Simulation summary

Formula & Symmetry & Method & Result \\
\hline
TmMo2SbO9 & #15 & r2SCAN & unit-cell volume (104 atoms) 1577 Å³; volume per atom 15.16 Å³ \\
Y4NbV3Si4 & #121 & SevenNet-l3i5 (machine-learned potential) & conventional cell volume 476.8 Å³; number of formula units Z 2; volume per atom 19.87 Å³ \\
IrMo3O12 & #1 & r²SCAN+U & unit cell volume (Z = 1) 208.3 Å³ \\
TiMoCo6 & P-6m2 & r2SCAN & volume of the conventional unit cell 89.07 Å³; number of atoms in the cell 8; volume per atom 11.13 Å³ \\
CuGa2AsTe2 & #22 & rVV10 & unit cell volume (Z = 4) 655.1 Å³ \\
Rh3In2S2 & R-3m & MS2 & cell volume (hexagonal axes) 367.8 Å³; number of formula units Z 3; volume per atom 17.51 Å³ \\
CaPt & #194 & r2SCAN & cell volume 96.28 Å³; number of atoms in the cell 4 \\
CBiO3 & #166 & r²SCAN+D3(BJ)-ATM & volume of the unit cell (hexagonal axes) 405.7 Å³; number of formula units Z 6 \\
Zr2Fe3Si & #194 & r2SCAN & cell volume (Z = 2) 175.6 Å³; volume per atom 14.63 Å³ \\
CaAg2Ga5 & #71 & r2SCAN & unit cell volume (16 atoms) 310.1 Å³; volume per atom 19.38 Å³ \\
ZrGeO4 & #14 & PBEsol & cell volume V 122.3 Å³; number of atoms in the cell 12 \\
Sc2MoO6 & #150 & r2SCAN & unit cell volume 313.7 Å³; number of atoms in the cell 27 \\